Computed values

Crystal, Symmetry, Theory, Remark, Result
LaMg4Rh, Pmma, DFT-r2SCAN, -, elastic stiffness C44 30.1 GPa; elastic stiffness C55 33.6 GPa; elastic stiffness C66 43.5 GPa
AlBaMg3, "P2_1/m, monoclinic", DFT-r2SCAN, -, elastic stiffness C44 31.8 GPa; elastic stiffness C55 9.7 GPa; elastic stiffness C66 23.3 GPa; elastic stiffness C15 -0.3 GPa; elastic stiffness C25 -0.5 GPa; elastic stiffness C35 -8.9 GPa
B2CaPd7Sr2, "R-3m, rhombohedral", DFT-r2SCAN, -, elastic stiffness C11 184 GPa; elastic stiffness C12 82.1 GPa; elastic stiffness C13 54.4 GPa; elastic stiffness C33 176 GPa; elastic stiffness C44 32.2 GPa; elastic stiffness C14 6.3 GPa
AgBa8Sr2, "C2/m, monoclinic", DFT-r2SCAN, -, elastic stiffness C11 20.5 GPa; elastic stiffness C12 5.5 GPa; elastic stiffness C13 4.8 GPa; elastic stiffness C22 17.4 GPa; elastic stiffness C23 6.2 GPa; elastic stiffness C33 16.0 GPa
beta-Zr, Im-3m, DFT-r2SCAN, elastically unstable, elastic stiffness C11 78.1 GPa; elastic stiffness C12 93.3 GPa; elastic stiffness C44 32.7 GPa
HgCdS2, I-42d, r²SCAN+rVV10, -, elastic stiffness C11 72.4 GPa; elastic stiffness C12 57.2 GPa; elastic stiffness C13 57.5 GPa; elastic stiffness C33 73.1 GPa; elastic stiffness C44 22.6 GPa; elastic stiffness C66 22.2 GPa
P2PtS6, "C2, monoclinic", r²SCAN+rVV10, -, elastic stiffness C44 5.9 GPa; elastic stiffness C55 8.5 GPa; elastic stiffness C66 42.1 GPa; elastic stiffness C15 -0.4 GPa; elastic stiffness C25 -0.6 GPa; elastic stiffness C35 0.1 GPa
BaCa5Ag2, Immm, DFT-r2SCAN, -, elastic stiffness C11 25.1 GPa; elastic stiffness C12 16.9 GPa; elastic stiffness C13 17.2 GPa; elastic stiffness C22 34.6 GPa; elastic stiffness C23 19.9 GPa; elastic stiffness C33 24.5 GPa
K3MnF6, P21/c, r²SCAN+U, -, elastic stiffness C46 5.4 GPa
Zr2CuGe2, C2/m, DFT-r2SCAN, -, elastic stiffness C44 106 GPa; elastic stiffness C55 71.9 GPa; elastic stiffness C66 90.3 GPa; elastic stiffness C15 -1.0 GPa; elastic stiffness C25 2.4 GPa; elastic stiffness C35 0.7 GPa
CuF5Sb, "C2/c, monoclinic", r²SCAN+rVV10, -, elastic stiffness C11 58.6 GPa; elastic stiffness C12 14.1 GPa; elastic stiffness C13 33.8 GPa; elastic stiffness C22 55.3 GPa; elastic stiffness C23 28.4 GPa; elastic stiffness C33 122 GPa
CaIn4LaPd2, "Amm2, orthorhombic", DFT-r2SCAN, -, elastic stiffness C44 19.3 GPa; elastic stiffness C55 34.3 GPa; elastic stiffness C66 58.5 GPa
Ba4S5Sn, "I4, tetragonal", r²SCAN+rVV10, -, elastic stiffness C16 -11.0 GPa
AsGeNi6, "P4/mmm, tetragonal", DFT-r2SCAN, -, elastic stiffness C11 305 GPa; elastic stiffness C12 163 GPa; elastic stiffness C13 161 GPa; elastic stiffness C33 305 GPa; elastic stiffness C44 96.8 GPa; elastic stiffness C66 99.1 GPa
AlMnPtTi, "F-43m, cubic", DFT-r2SCAN, -, elastic stiffness C11 360 GPa; elastic stiffness C12 132 GPa; elastic stiffness C44 126 GPa
LiNbO6U, "P2_1/c, monoclinic", DFT-r2SCAN, -, elastic stiffness C44 76.4 GPa; elastic stiffness C55 40.1 GPa; elastic stiffness C66 35.6 GPa; elastic stiffness C15 2.9 GPa; elastic stiffness C25 -15.2 GPa; elastic stiffness C35 -29.9 GPa
GeRhS, "P2_1, monoclinic", DFT-r2SCAN, -, elastic stiffness C44 76.0 GPa; elastic stiffness C55 77.8 GPa; elastic stiffness C66 89.3 GPa; elastic stiffness C15 12.6 GPa; elastic stiffness C25 -17.2 GPa; elastic stiffness C35 -25.4 GPa
Ag2BaSSe3Ti, "P1, triclinic", r²SCAN+rVV10, -, elastic stiffness C24 -1.7 GPa; elastic stiffness C25 1.6 GPa; elastic stiffness C26 -0.6 GPa; elastic stiffness C34 -4.2 GPa; elastic stiffness C35 4.7 GPa; elastic stiffness C36 1.2 GPa
Gd2GeO5, "C2/c, monoclinic", DFT-r2SCAN, -, elastic stiffness C44 46.3 GPa; elastic stiffness C55 64.9 GPa; elastic stiffness C66 39.0 GPa; elastic stiffness C15 -9.4 GPa; elastic stiffness C25 -2.1 GPa; elastic stiffness C35 22.0 GPa
La2Ni4P3Zn, "P-4m2, tetragonal", DFT-r2SCAN, -, elastic stiffness C11 224 GPa; elastic stiffness C12 73.2 GPa; elastic stiffness C13 107 GPa; elastic stiffness C33 194 GPa; elastic stiffness C44 82.6 GPa; elastic stiffness C66 47.8 GPa
Mg4Si4Sr3, "Immm, orthorhombic", DFT-r2SCAN, -, elastic stiffness C44 42.9 GPa; elastic stiffness C55 42.4 GPa; elastic stiffness C66 48.4 GPa
Ag2NiGaF8, P2/m, r²SCAN+U, -, elastic stiffness C44 16.0 GPa; elastic stiffness C55 37.0 GPa; elastic stiffness C66 17.4 GPa; elastic stiffness C15 -7.7 GPa; elastic stiffness C25 8.6 GPa; elastic stiffness C35 7.3 GPa
Cs2NiP2S6, P21/c, r²SCAN+rVV10, -, elastic stiffness C44 10.0 GPa; elastic stiffness C55 6.9 GPa; elastic stiffness C66 10.6 GPa; elastic stiffness C15 -4.8 GPa; elastic stiffness C25 0.0 GPa; elastic stiffness C35 0.6 GPa
NbS3SeTa9, "P4mm, tetragonal", r²SCAN+rVV10, -, elastic stiffness C11 265 GPa; elastic stiffness C12 139 GPa; elastic stiffness C13 45.6 GPa; elastic stiffness C33 113 GPa; elastic stiffness C44 37.0 GPa; elastic stiffness C66 113 GPa